Calculated properties

TiMoPt2 (space group Cmcm) | r2SCAN | formation energy per atom: -0.70 eV atom⁻¹
Pd3Pt4Zn (space group C2/m, No. 12) | r2SCAN | stiffness coefficient c44: 88.4 GPa | stiffness coefficient c55: 37.7 GPa | stiffness coefficient c66: 43.0 GPa | stiffness coefficient c15: 16.0 GPa | stiffness coefficient c25: -7.3 GPa | stiffness coefficient c35: -24.4 GPa